Simulation summary

r2SCAN predicts that the (112̄0) facet of Rh₂MgGe₂ (P3̄m1, no. 164) (remark: on (11−20), nearest to Rh) has a r2SCAN activation energy for H₂ dissociation from the gas phase of 0.05 eV.
r2SCAN predicts that the (111) facet of Cu₇Ge (Fm3̄m, no. 225) (remark: on the Cu side of (111), next to Cu) has a r2SCAN activation energy for H₂ dissociation from the gas phase of 0.22 eV, a r²SCAN co-adsorption energy of adjacent H₂ fragments of -0.60 eV and a r2SCAN saddle-point energy for H₂ dissociation of 0.22 eV.